Simulation summary

Q: What does r2SCAN+rVV10 give for a (101)-oriented surface of Ba2SrSnO [Imma, #74] (terminated by a half layer of Sr, with Ba2O2 beneath and, on the other side, terminated by a half layer of Sr, with Ba2Sn2 beneath)?
A: The mean surface energy is 0.82 J/m² and the mean tensile surface stress averaged over directions is 0.5 N/m.

Q: What does r2SCAN give for Li5NAt2 [Immm, #71]?
A: The field gradient Vzz (N) is 1.83 ×10²¹ V/m², the field gradient's asymmetry (N) is 0.35, the quadrupole coupling size (N) is 0.902 MHz, the highest NQR line (N) is 0.756 MHz, the field gradient Vzz (At) is 11.5 ×10²¹ V/m² and the field gradient's asymmetry (At) is 0.90.

Q: What does PBEsol give for Ta2MnIn [P4/mmm, #123]?
A: The formation energy is 0.0 eV per atom.

Q: What does r2SCAN give for ScRuCuZn [Pmmm]?
A: The elastic constant (C11) is 180 GPa, the elastic constant (C12) is 133 GPa, the elastic constant (C13) is 123 GPa, the elastic constant (C22) is 203 GPa, the elastic constant (C23) is 90.1 GPa and the elastic constant (C33) is 213 GPa.